First-principles data

formula, space group, functional, distance to the convex hull [meV atom⁻¹], crystallographic density Dx [g/cm³], ΔEf with SOC [eV/atom]
Fr2NaSbF6, No. 225, r2SCAN, 68, 6.04, -2.750